Calculated properties

Mn(OH)Br (P6_3mc) was studied in r2SCAN+U+rVV10 shifted to the HSE06 gap, where its refractive index in the long-wavelength limit equals 1.91, its electronic dielectric constant equals 3.65, its n(589 nm) equals 1.95, its long-wavelength refractive-index anisotropy equals 0.026, its refractive-index anisotropy at 589 nm equals 0.025 and its V_d equals 33. RbSr2OsO5 (Immm) was studied in r²SCAN, where its valence-band separation E_v1 − E_v2 within the VBM spin channel equals 0.03 eV. Ag5F7 (P-1) was studied in r²SCAN, where its E_hull equals 2 meV per atom, its cohesive energy E_c equals 2.96 eV/atom and its density ρ equals 6.47 g/cm^3. The (011) facet of Ir3Si4 (Pnma) (terminated by Si over Si) was studied in r²SCAN, where its surface formation energy equals 1.57 J/m². Gd2PuO6 (Immm) was studied in r2SCAN+U, where its E_hull equals 52 meV per atom and its density ρ equals 9.37 g/cm^3. The Zn_In–Zn_In center in cubic indium oxide was studied in HSE (remark: the host may rearrange around Zn_In–Zn_In(+2); the host may rearrange around Zn_In(+1)), where its binding energy of the complex for Fermi level at the host's own trapped hole's level (positive means attraction) equals 1.02 eV. The point defect V_S in BaBiBS4 (C2/m) (4i site, fractional coordinates 0.34, 0, 0.95, growth regime where this defect forms most readily) was studied in r2SCAN with HSE06 band edges, where its E_f(q = +2, E_F = E_VBM) equals -2.04 eV, its E_f(q = +1, E_F = E_VBM) equals -0.20 eV, its E_f(q = 0, E_F = E_VBM) equals 1.44 eV, its E_f(q = -1, E_F = E_VBM) equals 3.44 eV and its E_f(q = -2, E_F = E_VBM) equals 4.97 eV. Within r2SCAN+rVV10, the (10-10) surface of 1T-LiTiS2 (P-3m1) is found to have a workfunction of 4.65 eV.